Computed values

Task: estimate the DFT (PBEsol) result for MoMnSr2O6 (space group Fm-3m).
Answer: net magnetic moment per formula unit 1.2 μB

Q: What does hybrid DFT (HSE06) give for K2NaY2As3O12 (space group I4_1/acd)?
A: The net moment per formula unit is 0.00 μB.

Task: estimate the r²SCAN+U result for MoSrF6 (space group R-3).
Answer: magnetic moment 2.0 μB/formula unit

Q: What does r²SCAN+rVV10 give for RuCu2Te3 (space group Pca2_1)?
A: The net magnetic moment is 0.00 μB/formula unit.

Task: estimate the r²SCAN+rVV10 result for Mn3S4 (space group Cmmm).
Answer: total spin moment 0.00 μB per formula unit

Q: What does PBE0 give for elpasolite InNaRb2F6?
A: The net moment is 0.00 μB per formula unit.

Task: estimate the hybrid DFT (HSE06) result for Ta4Co7Ag (space group R-3m) (remark: another spin order may be lower).
Answer: magnetic moment per formula unit 16.37 μB

Q: What does DFT (r2SCAN) give for Ce6Si4S17 (space group P-1)?
A: The magnetic moment is 2.00 μB per formula unit.

Q: What does DFT (r2SCAN) give for TcMoP (space group P-62m)?
A: The net magnetic moment per formula unit is 0.00 μB.

Q: What does r²SCAN+U+rVV10 give for Cu2Si3O7 (space group P21/m)?
A: The magnetic moment is 0.00 μB per formula unit.

Task: estimate the DFT (PBEsol) result for Ni2Pt2Pd (space group Imm2) (remark: another spin order may be lower).
Answer: net moment 2.42 μB/formula unit

Q: What does DFT (r2SCAN) give for Zr4AsTe3 (space group P-6m2)?
A: The net magnetic moment is 0.53 μB/formula unit.